{"formula": "orthorhombic MgTiAg4", "sg": "Cmmm", "xc": "HSE", "unit-cell volume (12 atoms) [Å³]": 207.4}
{"formula": "LaTe", "sg": "P63/mmc", "xc": "GGA-PBE", "unit-cell volume [Å³]": 276.0, "number of atoms in the cell": 8}
{"formula": "rhombohedral Ba3SrY2Sb2O12", "sg": "R3", "xc": "HSE", "unit-cell volume (hexagonal axes) [Å³]": 880.8, "number of formula units Z": 3}
{"formula": "Te4AsP3Se2", "sg": "Cm", "xc": "vdW-DF-cx", "unit-cell volume (Z = 2) [Å³]": 504.5, "volume per atom [Å³]": 25.23}